First-principles data

zincblende AlP, -0.5% equibiaxial strain in (001) | PBE+D3 | volume 20.4 Å³/atom